Computed values

Q: What does HSE06 hybrid DFT give for PdSnF₈ [Imm2]?
A: The volume of the unit cell (Z = 2) is 270.2 Å³ and the volume per atom is 13.51 Å³.